Computed values

We ran r²SCAN+rVV10 on H2SeO3 [P2_12_12_1] and found that its B/G ratio is 1.73, its speed of longitudinal sound waves is 3.57 km/s, its transverse wave speed c_T is 2.04 km/s, its average acoustic velocity is 2.26 km/s, its characteristic Debye temperature Θ is 304 K and its minimum phonon thermal conductivity is 0.86 W/m-K.

When PtSr2Ge2 [C2/m] is calculated with r²SCAN (remark: metallic, and in good metals electrons carry most of the heat), the B/G ratio is 1.86, the speed of longitudinal sound waves is 3.81 km/s, the transverse wave speed c_T is 2.13 km/s, the average acoustic velocity is 2.37 km/s, the characteristic Debye temperature Θ is 239 K and the minimum phonon thermal conductivity is 0.51 W/m-K.